DFT results

Q: What does PET-OMat-S (machine-learned potential) give for Ba2AuAs (Fm-3m)?
A: The unit-cell volume (16 atoms) is 524.6 Å³.

Task: estimate the r²SCAN result for Ba2NiSbO6 (R-3m).
Answer: cell volume V (hexagonal axes) 842.4 Å³, number of atoms in the cell 60 and volume per atom 14.04 Å³

Q: What does GGA-PBEsol give for CdGdPtGe2 (F222)?
A: The unit cell volume is 383.2 Å³, the number of formula units Z is 4 and the volume per atom is 19.16 Å³.

Q: What does PET-OMat-S (machine-learned potential) give for TiTa (Cmmm)?
A: The volume of the unit cell (Z = 2) is 70.72 Å³.

Task: estimate the PET-OMAD-S (machine-learned potential) result for wurtzite-derived Zn2PN3.
Answer: cell volume (Z = 4) 249.9 Å³

Task: estimate the GGA-PBEsol result for CsCl-type cobalt monosilicide (Pm-3m).
Answer: conventional cell volume 20.88 Å³ and number of atoms in the cell 2

Q: What does GGA-PBEsol give for Hf2ZrTiO8 (P2/m)?
A: The cell volume V is 143.2 Å³ and the number of formula units Z is 1.

Q: What does vdW-DF give for VMoGeSi3 (Amm2)?
A: The conventional cell volume is 172.8 Å³, the number of formula units Z is 2 and the volume per atom is 14.40 Å³.

Q: What does N12 give for SrCaAuBi (F-43m)?
A: The unit cell volume (16 atoms) is 461.8 Å³.

Q: What does PET-OMAD-S (machine-learned potential) give for Cd3S2Se (P-3m1)?
A: The unit cell volume is 123.5 Å³, the number of atoms in the cell is 6 and the volume per atom is 20.59 Å³.

Task: estimate the HSE12s result for MnNiTe2O8 (P-3m1) (remark: doubtful: the run may have ended in a false, metastable or unconverged electronic or spin state).
Answer: unit cell volume 155.1 Å³, number of formula units Z 1 and volume per atom 12.93 Å³

Q: What does r²SCAN give for GeN (Pnnm)?
A: The conventional cell volume (8 atoms) is 116.7 Å³.

Q: What does r²SCAN give for LiCoBeSi (F-43m)?
A: The unit cell volume (Z = 4) is 158.9 Å³.

Task: estimate the rev-vdW-DF2 result for copper iron diselenide (CuFeSe2) (P-42m).
Answer: unit cell volume 163.4 Å³ and number of atoms in the cell 8

Task: estimate the GGA-PBEsol result for Hf2ScN (P63/mmc).
Answer: volume of the conventional unit cell (8 atoms) 137.8 Å³

Task: estimate the SCAN result for potassium hexachlorostannate(IV) (K2SnCl6) (P21/c).
Answer: unit cell volume (Z = 2) 503.2 Å³ and volume per atom 27.96 Å³